Computed values

compound  symmetry  system  functional  remark  result
Y₄STe₅  No. 12  -  r2SCAN-L  -  D(E) averaged from about 0.2 eV below to about 0.2 eV above EF 0.164 states/eV per atom
film of Fd3̄m LaPt₂(100) on C2/c Cu₆Sn₅(001)  -  -  r2SCAN+rVV10  -  work of separation per unit area 2.46 J m⁻²; shortest nearest-neighbor distance across the interface 2.50 Å; contact potential -1.11 eV
ZnTiN2  Pna21  (100) surface, ending in ZnTiN2 over ZnTiN2  r²SCAN  -  calculated band gap at the surface 1.72 eV
Ti₂FeCo₂  No. 71  -  PBEsol+DMFT  -  largest long-lived d-shell local moment in the paramagnetic state 1.045 Bohr magnetons; largest instantaneous d-shell moment m_inst 2.010 Bohr magnetons; quasiparticle mass renormalisation 1.885
CaPd6Au2  P42/mnm  -  r²SCAN  -  interband ε2 averaged over 800–2500 nm 38
Rh₂CuIn  No. 123  -  r²SCAN  -  ratio of absorption cross-section to particle volume for a small sphere suspended in water at wavelengths of 400 to 700 nm 17 μm²/μm³; ratio of absorption cross-section to particle volume for a small sphere suspended in water at wavelengths of 700 to 1350 nm 6.3 μm²/μm³
Y2Ru3Ge5  Ibam  -  r2SCAN + SOC  The undoped crystal's own electrons and holes change the coefficient by 10 μV/K or more up to 10²⁰ per cm³ at 300 K, up to 10²¹ at 600 K and up to 10²¹ at 900 K, and the second set's often at heavier doping and lower temperature too. Those values hang on the overlap, and on giving electrons and holes the same relaxation time. HSE06 gives these bands no gap  intrinsic c-axis conductivity normalised by the relaxation time τ at 300 K 69 ×10¹⁸ per Ω m s; intrinsic c-axis conductivity normalised by the relaxation time τ at 600 K 81 ×10¹⁸ per Ω m s; intrinsic c-axis conductivity normalised by the relaxation time τ at 900 K 87 ×10¹⁸ per Ω m s
K₂PbPuBr₈  No. 10  -  r2SCAN+rVV10  -  distance to the convex hull 84 meV per atom; atomization energy per atom 3.25 eV atom⁻¹; D_calc 4.35 g/cc; formation energy with SOC -1.520 eV atom⁻¹
RhF₃  No. 167  Cl at the F position, in the growth that favours it most  r2SCAN with HSE06 band edges  -  charge-state +1 formation energy (EF at the VB maximum) 0.63 eV; charge-state 0 formation energy (EF at the VB maximum) 0.70 eV
film of P2₁/c Pd₇Se₂(001) on Fd3̄m germanium(110)  -  -  r2SCAN+rVV10  -  shortest nearest-neighbor distance across the interface 2.38 Å; interface dipole 0.15 eV
RbSnBi  Pnma  -  r²SCAN  -  atomic volume 43 A^3/atom
C₁₄H₁₇N₃O₅  No. 2  -  r2SCAN+rVV10  -  distance to the convex hull 168 meV per atom; atomization energy per atom 4.86 eV atom⁻¹; D_calc 1.50 g/cc
Fr₃OsH₇  No. 42  -  HSE06  -  calculated bandgap energy 3.0 eV
Ta₂B  No. 140  -  PET-MAD-S 1.6 (machine-learned potential)  -  E_f -0.6 eV atom⁻¹
V3P  I-4  -  r²SCAN  -  electronic density of states at the Fermi level N(EF) 0.71 per eV per atom
MgFePd₆  No. 123  +2% biaxial strain in the (001) plane, other dimensions held  PBEsol  -  mean nearest-neighbour distance 2.725 Å; minimum distance from Pd to its nearest neighbors 2.704 Å; longest Pd–neighbour distance in the first coordination sphere 2.811 Å